With SOGGA11, we obtain for TaAg2Ga3 (space group P4mm) (remark: doubtful) a density of states within about 0.2 eV of the Fermi level of 0.454 states/eV per atom.
With HSE, we obtain for the (110) surface of LaScGa2 (space group Fm-3m) (7.5 Å film) a density of states within about 0.2 eV of the Fermi level of 0.894 states/eV per atom.
Calculations on T′-phase CuLa2O4 (+1.6% equibiaxial strain in (100), other strain components zero) with MS0 yield a density of states within about 0.2 eV of the Fermi level of 0.105 states/eV per atom.
With rev-vdW-DF2, we obtain for GeTiSe3 (space group R-3) (at 1.5 GPa) a density of states within about 0.2 eV of the Fermi level of 0.556 states/eV per atom and a largest spin moment on one atom of 0.000 μB.
With GGA-PBEsol, we obtain for Ni2TaP2 (space group #164) a density of states within about 0.2 eV of the Fermi level of 0.547 states/eV per atom, a shear modulus (Hill average) of 65.99 GPa, a Young's modulus (Hill average) of 179.2 GPa, an elastic constant C11 of 316.5 GPa, an elastic constant C12 of 148.1 GPa and an elastic constant C13 of 161.3 GPa.
Calculations on NbIrCo2 (space group P4/mmm) (-0.8% biaxial strain in the (110) plane) with HSEsol yield a density of states within about 0.2 eV of the Fermi level of 0.305 states/eV per atom, a mean Fermi velocity of 5.602 10⁵ m/s, an energy relative to the unstrained cell of 3.210 meV/atom and a mean in-plane stress, positive in tension of -5.314 GPa.
Calculations on AuCd3Ba2Ge4 (space group #21) with r²SCAN yield a density of states within about 0.2 eV of the Fermi level of 0.190 states/eV per atom.
Calculations on CdPd2Mg (space group #225) (cell parameters taken from MgPd2Cu) with MVS yield a density of states within about 0.2 eV of the Fermi level of 0.355 states/eV per atom and a mean Fermi velocity of 8.797 10⁵ m/s.